Calculated properties

Formula & Symmetry & System & Theory & Remark & Result \\
\hline
VSe (vanadium monoselenide) & P6_3/mmc, hexagonal & temperature: 300 & HSE06 hybrid DFT & without scattering by spins & lattice thermal conductivity (LTC) along the highest-LTC direction, HSE06-BTE, 300 K 23.79 W m⁻¹ K⁻¹; κ_L,avg (300 K, isotopically pure, BTE, HSE06) 19.84 W m⁻¹ K⁻¹; lattice thermal conductivity along the a axis at room temperature from the Boltzmann transport equation with HSE06 15.99 W m⁻¹ K⁻¹; HSE06-BTE κ_l ∥ b at room temperature 15.99 W m⁻¹ K⁻¹; lattice thermal conductivity along the c axis at room temperature (BTE, HSE06) 23.79 W m⁻¹ K⁻¹ \\
GeTe4Zr & Cmc2_1, orthorhombic & temperature: 300 & HSE06+D3 & - & lattice thermal conductivity (LTC) along the highest-LTC direction, HSE06-BTE, 300 K 7.03 W m⁻¹ K⁻¹; κ_L,avg (300 K, isotopically pure, BTE, HSE06) 4.07 W m⁻¹ K⁻¹; τ_4ph⁻¹/τ_tot⁻¹ for heat-carrying phonons at room temperature (HSE06, Boltzmann equation) 4.0 %; mean free path above which phonons carry half of the heat at room temperature (Boltzmann transport, HSE06) 48.3 nm; lattice thermal conductivity along the a axis at room temperature from the Boltzmann transport equation with HSE06 7.03 W m⁻¹ K⁻¹; HSE06-BTE κ_l ∥ b at room temperature 1.76 W m⁻¹ K⁻¹ \\
Cu2GaO8Pb3SiTl & P-1, triclinic & temperature: 300 & HSE06 hybrid DFT & - & lattice thermal conductivity (LTC) along the highest-LTC direction, HSE06-BTE, 300 K 0.73 W m⁻¹ K⁻¹; κ_L,avg (300 K, isotopically pure, BTE, HSE06) 0.58 W m⁻¹ K⁻¹; τ_4ph⁻¹/τ_tot⁻¹ for heat-carrying phonons at room temperature (HSE06, Boltzmann equation) 23.2 %; mean free path above which phonons carry half of the heat at room temperature (Boltzmann transport, HSE06) 11.2 nm; lattice thermal conductivity along the a axis at room temperature from the Boltzmann transport equation with HSE06 0.62 W m⁻¹ K⁻¹; HSE06-BTE κ_l ∥ b at room temperature 0.66 W m⁻¹ K⁻¹ \\
fergusonite yttrium niobate & - & temperature: 300, grain: 20 & HSE06 hybrid DFT & - & lattice thermal conductivity (LTC) along the highest-LTC direction, HSE06-BTE, 300 K 5.22 W m⁻¹ K⁻¹; κ_L,avg (300 K, isotopically pure, BTE, HSE06) 4.71 W m⁻¹ K⁻¹; τ_4ph⁻¹/τ_tot⁻¹ for heat-carrying phonons at room temperature (HSE06, Boltzmann equation) 8.0 %; mean free path above which phonons carry half of the heat at room temperature (Boltzmann transport, HSE06) 13.0 nm; lattice thermal conductivity along the a axis at room temperature from the Boltzmann transport equation with HSE06 5.18 W m⁻¹ K⁻¹; HSE06-BTE κ_l ∥ b at room temperature 3.73 W m⁻¹ K⁻¹ \\